According to r2SCAN, Ba₂Zn₃Sn in Fmmm has a real dielectric function ε1(633 nm) of -4.4 and an imaginary part of the dielectric function at 633 nm of 9.0.

According to r2SCAN, YZrAl₂ in Pmmm has a real dielectric function ε1(633 nm) of 1.1 and an imaginary part of the dielectric function at 633 nm of 20.

At the r2SCAN level, hcp Ag in P63/mmc shows a real dielectric function ε1(633 nm) of -17 and an imaginary part of the dielectric function at 633 nm of 3.0.

According to r2SCAN, Y₈As₃S₄ in C2/m has a real dielectric function ε1(633 nm) of -1.1 and an imaginary part of the dielectric function at 633 nm of 4.5.

At the r2SCAN level, HfRu6P4 in P-6m2 shows a real dielectric function ε1(633 nm) of 11 and an imaginary part of the dielectric function at 633 nm of 27.

At the r2SCAN level, ScZnGa in P6̄m2 shows a real dielectric function ε1(633 nm) of -0.13 and an imaginary part of the dielectric function at 633 nm of 14.

According to r2SCAN, Cu12Zn3Si in P4/mmm has a real dielectric function ε1(633 nm) of -14 and an imaginary part of the dielectric function at 633 nm of 5.9.

According to r2SCAN, Mg₂ZnIn in P4/mmm has a real dielectric function ε1(633 nm) of -20 and an imaginary part of the dielectric function at 633 nm of 31.

At the r2SCAN level, Sc10Ge4N3 in I4/mmm shows a real dielectric function ε1(633 nm) of 6.9 and an imaginary part of the dielectric function at 633 nm of 9.8.

According to r2SCAN, BaZnGa2Ge in Imm2 has a real dielectric function ε1(633 nm) of 5.1 and an imaginary part of the dielectric function at 633 nm of 24.

According to r2SCAN, Ti₂Pd₉Sb in P4/mmm has a real dielectric function ε1(633 nm) of 2.6 and an imaginary part of the dielectric function at 633 nm of 44.

According to r2SCAN+rVV10, LaRhSb₂ in P4/nmm has a real dielectric function ε1(633 nm) of -2.2 and an imaginary part of the dielectric function at 633 nm of 13.

According to r2SCAN, NbPdPt in Pmmm has a real dielectric function ε1(633 nm) of 5.4 and an imaginary part of the dielectric function at 633 nm of 23.

At the r2SCAN level, GdMnB₄ in Pbam shows a real dielectric function ε1(633 nm) of 6.9 and an imaginary part of the dielectric function at 633 nm of 16.

At the r2SCAN level, La₃Pd₂Zn₂Ge₄ in Immm shows a real dielectric function ε1(633 nm) of 8.4 and an imaginary part of the dielectric function at 633 nm of 17.

According to r2SCAN, YCuAg in P2₁/c has a real dielectric function ε1(633 nm) of -9.3 and an imaginary part of the dielectric function at 633 nm of 14.

At the r2SCAN level, Mg₁₄ZnSi in P6̄m2 shows a real dielectric function ε1(633 nm) of -34 and an imaginary part of the dielectric function at 633 nm of 17.

According to r2SCAN, Ir₂PdAl₈ in Immm has a real dielectric function ε1(633 nm) of 2.4 and an imaginary part of the dielectric function at 633 nm of 24.

At the r2SCAN level, Mg₄Pd₂Ga₅ in P2/m shows a real dielectric function ε1(633 nm) of -21 and an imaginary part of the dielectric function at 633 nm of 19.

According to r2SCAN, Rh₂ZnIn in P4/mmm has a real dielectric function ε1(633 nm) of -0.15 and an imaginary part of the dielectric function at 633 nm of 19.

At the r2SCAN+rVV10 level, Bi₂AuSe₂ in P2₁/m shows a real dielectric function ε1(633 nm) of 9.7 and an imaginary part of the dielectric function at 633 nm of 23.

At the r2SCAN level, RuPdAl₂ in Fm3̄m shows a real dielectric function ε1(633 nm) of -2.2 and an imaginary part of the dielectric function at 633 nm of 15.

According to r2SCAN+rVV10, HgCd2In2Br6 in P2/m has a real dielectric function ε1(633 nm) of 3.8 and an imaginary part of the dielectric function at 633 nm of 0.62.

At the r2SCAN level, Sc2Pd2Si3 in Cmcm shows a real dielectric function ε1(633 nm) of 3.5 and an imaginary part of the dielectric function at 633 nm of 21.

At the r2SCAN level, Ba₂In₆Sn₃ in P6̄2m shows a real dielectric function ε1(633 nm) of -5.7 and an imaginary part of the dielectric function at 633 nm of 25.

At the r2SCAN level, Zr₂WAl₃ in R3̄m shows a real dielectric function ε1(633 nm) of 0.15 and an imaginary part of the dielectric function at 633 nm of 19.

According to r2SCAN, Y₃Cu₂ in P4/mbm has a real dielectric function ε1(633 nm) of -9.1 and an imaginary part of the dielectric function at 633 nm of 14.

According to r2SCAN, Sr₂Pd₂Al in Fdd2 has a real dielectric function ε1(633 nm) of -7.8 and an imaginary part of the dielectric function at 633 nm of 12.

According to r2SCAN, ScZrNiZn in F4̄3m has a real dielectric function ε1(633 nm) of 3.5 and an imaginary part of the dielectric function at 633 nm of 10.

According to r2SCAN, CeCoSb2 in P4/nmm has a real dielectric function ε1(633 nm) of -4.0 and an imaginary part of the dielectric function at 633 nm of 15.

According to r2SCAN, La₆Ag₃N₂ in I4/mmm has a real dielectric function ε1(633 nm) of -3.8 and an imaginary part of the dielectric function at 633 nm of 7.9.

At the r2SCAN level, VW₅Mo₆ in Immm shows a real dielectric function ε1(633 nm) of 0.18 and an imaginary part of the dielectric function at 633 nm of 25.